| Compound | Symmetry | Method | Result |
|---|---|---|---|
| AgInW2O8 | P2/c | r²SCAN | second-order elastic constant C46 -10.1 GPa |
| Ta3W | P2/m | r²SCAN | second-order elastic constant C11 311 GPa; second-order elastic constant C12 180 GPa; second-order elastic constant C13 180 GPa; second-order elastic constant C22 321 GPa; second-order elastic constant C23 188 GPa; second-order elastic constant C33 321 GPa |
| monoclinic Ni3Pt4Al2 | C2/m, No. 12 | r²SCAN | second-order elastic constant C46 -6.7 GPa |
| tetragonal KNaCdSnS4 | I-4, No. 82 | r²SCAN+rVV10 | second-order elastic constant C11 72.5 GPa; second-order elastic constant C12 29.9 GPa; second-order elastic constant C13 21.8 GPa; second-order elastic constant C33 26.2 GPa; second-order elastic constant C44 13.3 GPa; second-order elastic constant C66 5.6 GPa |